57R-SiC(10-14), terminated by Si (out of Si4C4), with C (out of SiC), Si (out of SiC), half a layer of Si4C4, 2 C (out of SiC2), 2 Si, C, Si, half a layer of C, SiC (out of Si2C) and Si beneath, from the bulk band edges by HSE06 => surface ionization energy 6.13 eV; vs observed: SiC (phase not stated): surface ionisation energy 6.5 eV (approximate value)
Na as an interstitial at the interface of β-Si3N4 on Si(111), 1.95×10¹⁴ per cm² by r2SCAN (remark: another sort of site lies lower; an idealized interface; this method failed its lab check) => energy relative to the main interface site (as an interstitial, in the interior of Si) 2.02 eV, energy relative to the main interface site (in place of N, in the interface) -0.28 eV, energy relative to the main interface site (as an interstitial, in the interface) 0.00 eV
Bi2AsN [P4/mmm, No. 123] by r2SCAN => density of states within about 0.2 eV of the Fermi level 0.183 states/eV per atom
Rb2TcO4 [Pnma, No. 62] by r2SCAN => Curie Weiss temperature 2.5 K
LuCu2Al3 [P6/mmm] by PBEsol => elastic constant C33 230.8 GPa, elastic constant C44 82.35 GPa, Poisson's ratio (Hill average) 0.215, longitudinal speed of sound in a polycrystal 5.640 km/s, transverse speed of sound in a polycrystal 3.400 km/s, elastic Debye temperature 445.9 K
Cs2SnF4 [Cmcm, No. 63] by HSE06 => theoretical least direct gap 2.74 eV, theoretical band gap with spin-orbit coupling 2.70 eV, theoretical least direct gap with spin-orbit coupling 2.73 eV
PbCrTeO6 [C2] by r2SCAN + SOC => magnetic anisotropy constant 0.032 MJ/m³, magnetic anisotropy energy 0.025 meV per magnetic atom
Mg4GeSi [R-3m, No. 166] by r2SCAN => bulk over shear modulus 1.13, longitudinal sound speed 6.96 km/s, transverse sound speed 4.43 km/s, mean sound speed 4.87 km/s, Debye temperature 523 K, minimum lattice thermal conductivity 1.1 W/(m K)
Y2ScAuO [P4/mmm, No. 123] by r2SCAN => states at Fermi level with spin-orbit coupling 0.84 per eV per atom
Cu10In7 [C2/m, No. 12] by r2SCAN => electrons per atom (filled shells, Cu 3d) 9.7, band centre from the Fermi level (filled shells, Cu 3d) -3.42 eV, electrons per atom (filled shells, In 5s) 1.2, band centre from the Fermi level (filled shells, In 5s) -5.96 eV, electrons per atom (filled shells, In 5p) 2.4, band centre from the Fermi level (filled shells, In 5p) -3.67 eV
LuS(100) [Fm-3m]/Al2TiO5(010) [Cmcm] interface by r2SCAN+rVV10 => shortest distance across 2.11 Å, interface dipole -2.35 eV
Sr2GdO4 [Pbam, No. 55] by r2SCAN => mean Bader basin volume (Sr) 16.9 Å³, mean Bader basin volume (Gd) 14.4 Å³, mean Bader basin volume (O) 16.1 Å³
TaFe2Ir [P4/mmm, No. 123] by r2SCAN => resistivity times mean free path along worst axis 9.90 ×10⁻¹⁶ Ω m²
AmOCl(100) [P4/nmm, No. 129], 7.9 Å thick layer by PBEsol => surface energy 0.69 J/m2
Ca2Ir2GaGe3 [Cm, No. 8] by r2SCAN => unscreened plasma energy of free electrons 4.23 eV, least unscreened plasma energy over polarisations 3.33 eV, lowest plasmon 16.62 eV, plasmonic quality −ε1/ε2 at 633 nm 0.03, sunlight absorbed by an opaque piece 45 %, daylight through a 10 nm film 34 %
Bi6SeO12 [R-3, No. 148], Bi self-interstitial by r2SCAN with HSE06 band edges (remark: further charges may be stable) => zero phonon line (electron capture at charge +2) 2.06 eV, relaxation energy (electron capture at charge +2) 0.64 eV, mean phonon energy (electron capture at charge +2) 54 meV, lower bound on the Huang Rhys factor (electron capture at charge +2) 11.9, classical barrier to nonradiative capture (electron capture at charge +2) 0.78 eV, emission peak if radiative (electron capture at charge +2) 1.41 eV